DFT results

Q: What does DFT (LDA) give for SnSi3 (space group R3m)?
A: The conventional cell volume (hexagonal axes) is 553.6 Å³ and the number of formula units Z is 6.

Q: What does DFT-r2SCAN give for CaNi2O4 (space group P21/m)?
A: The conventional cell volume (14 atoms) is 151.5 Å³.

Q: What does DFT-r2SCAN give for Sr2ZnMoO6 (space group I4/m)?
A: The conventional cell volume (20 atoms) is 248.0 Å³ and the volume per atom is 12.40 Å³.

Task: estimate the DFT-r2SCAN result for W2Nb2GeSi7 (space group P4mm).
Answer: conventional cell volume (12 atoms) 170.4 Å³

Q: What does DFT-r2SCAN give for WSTe (space group F-43m)?
A: The conventional cell volume (Z = 16) is 1088 Å³ and the volume per atom is 22.67 Å³.

Q: What does DFT-r2SCAN give for TiPdP (space group Pnma)?
A: The conventional cell volume is 172.4 Å³ and the number of formula units Z is 4.

Task: estimate the DFT-r2SCAN result for CdZnSeTe (space group Cc).
Answer: conventional cell volume 456.2 Å³ and number of formula units Z 4

Task: estimate the DFT-r2SCAN result for TlIn2GaO5 (space group P63/mmc).
Answer: conventional cell volume (18 atoms) 238.5 Å³

Task: estimate the DFT-HSE06 result for NiPtF6 (space group R-3).
Answer: conventional cell volume (hexagonal axes) 301.3 Å³, number of atoms in the cell 24 and volume per atom 12.56 Å³

Task: estimate the DFT-r2SCAN result for RbY2CuS4 (space group Cmcm).
Answer: conventional cell volume 748.8 Å³ and number of formula units Z 4

Task: estimate the DFT-PBEsol result for PbSi4CGe4 (space group R3m).
Answer: conventional cell volume (hexagonal axes) 631.8 Å³ and number of formula units Z 3

Q: What does DFT-HSE06 give for Au3Ag4 (space group Immm)?
A: The conventional cell volume is 246.2 Å³ and the number of formula units Z is 2.